At the r2SCAN meta-GGA level, Ag$_2$AuBi (P4/mmm) shows an unscreened free-electron (Drude) plasma energy of 7.62 eV, a minimum Drude plasma frequency over polarization directions of 7.07 eV, a lowest-energy plasmon of 10.28 eV, a −Re(ε)/Im(ε) at a wavelength of 633 nm of 0.85, an opaque-surface solar absorptance α$_{sol}$ of 27 % and a luminous transmittance T$_{lum}$ for a 10 nm thin film of 28 %.